{"compound": "GaSc3N4", "space_group": "Imm2", "method": "revTPSS", "remark": "doubtful", "effective mass of electrons [m₀]": 0.27}
{"compound": "ordered Ga0.375Al0.625P0.125As0.875", "space_group": "Pm", "system": "+1.6% uniaxial strain along [001]", "method": "HLE17", "effective mass of electrons [m₀]": 0.12}